With DFT-HSE06, we obtain for sodium lutetium titanium oxide (NaLuTi2O6) (#31) a computed direct band gap of 4.16 eV.
With DFT-HSE06, we obtain for cesium lithium protactinium telluride (Cs2Li2PaTe4) (#12) a computed direct band gap of 2.19 eV.
Calculations on Mg3SbAs (#156) with HSE06+D3 yield a computed direct band gap of 1.26 eV, a crystal density of 4.03 g/cm3 and a ΔE vs. competing phases of 23 meV per atom.
Calculations on gold indium selenide (AuInSe2) (#5) with DFT-HSE06 yield a computed direct band gap of 2.43 eV, a computed E_g (with SOC) of 2.17 eV and a computed spin-orbit-corrected direct band-gap energy of 2.36 eV.
With DFT-HSE06, we obtain for gallium vanadium selenide (GaVSe3) (#62) a computed direct band gap of 1.00 eV.
Calculations on lanthanum magnesium arsenide (LaMg3As3) (#148) with DFT-HSE06 yield a computed direct band gap of 2.13 eV and a computed E_g (with SOC) of 1.57 eV.
With DFT-HSE06, we obtain for SiSe (silicon monoselenide) (#62) a computed direct band gap of 0.92 eV.
Calculations on Cu2Mg3(PO4)3 (#15) with DFT-HSE06 yield a computed direct band gap of 2.40 eV.
With DFT-HSE06, we obtain for InF3 (indium(III) fluoride) (#63) a computed direct band gap of 6.47 eV and a computed E_g (with SOC) of 6.46 eV. In experiments on InF3 (R-3c), the band gap is 8.2 eV.
With DFT-HSE06, we obtain for strontium plutonium hafnium nitride (Sr2PuHfN4) (#10) a computed direct band gap of 0.63 eV.
With DFT-HSE06, we obtain for Sc2Si9B36C (#8) a computed direct band gap of 1.64 eV and a computed E_g (with SOC) of 1.40 eV.
With DFT-HSE06, we obtain for Tl3Co(NO2)6 (thallous cobaltinitrite) (#202) a computed direct band gap of 3.08 eV, a computed E_g (with SOC) of 2.64 eV and a computed spin-orbit-corrected direct band-gap energy of 2.94 eV.
With r2SCAN+U, we obtain for strontium vanadium oxide (Sr3V5O12) (#230) a computed direct band gap of 0.42 eV.
Calculations on mercury zinc selenide (Hg2ZnSe3) (#9) with GW (G0W0 from HSE06) yield a computed direct band gap of 0.77 eV, a Z(VBM) of 0.75 and a quasiparticle weight at the conduction band minimum of 0.78.
With DFT-HSE06, we obtain for CsAlSi3O8 (#2) a computed direct band gap of 6.93 eV and a computed E_g (with SOC) of 6.86 eV.
Calculations on RbSc(CO3)2 (#148) with DFT-HSE06 yield a computed direct band gap of 5.44 eV and a computed E_g (with SOC) of 5.44 eV.
With DFT-HSE06, we obtain for europium gadolinium vanadium oxide (EuGdV2O8) (#119) a computed direct band gap of 3.46 eV.
Calculations on gallium rhodium selenide (GaRhSe3) (#11) with DFT-HSE06 yield a computed direct band gap of 1.60 eV and a computed E_g (with SOC) of 1.40 eV.
Calculations on Cu2BeSiTe4 (#82) with DFT-HSE06 yield a computed direct band gap of 1.67 eV and a computed E_g (with SOC) of 1.15 eV.
Calculations on Rb2CaI2Br2 (#139) with r2SCAN+rVV10 yield a computed direct band gap of 4.56 eV and a computed E_g (with SOC) of 4.27 eV.
With DFT-r2SCAN, we obtain for YAgMgF6 (P42nm) a computed direct band gap of 3.59 eV.
With DFT-HSE06, we obtain for orthorhombic Nd2NiO4 (#64) (remark: 4f levels left out) a computed direct band gap of 4.30 eV.
Calculations on Ca2BiSbO6 (#146) with DFT-HSE06 yield a computed direct band gap of 3.94 eV, a computed E_g (with SOC) of 3.31 eV and a computed spin-orbit-corrected direct band-gap energy of 3.67 eV.
With DFT-HSE06, we obtain for Tl2PbHgCl4 (C2/m) a computed direct band gap of 3.07 eV, a computed E_g (with SOC) of 2.06 eV and a computed spin-orbit-corrected direct band-gap energy of 2.71 eV.